formula; symmetry; system; method; wavenumber of the lowest-lying optical phonon at the Brillouin zone centre (negative if imaginary) [cm⁻¹]
VAu; P4/nmm; at 4 GPa; r2SCAN; 108.9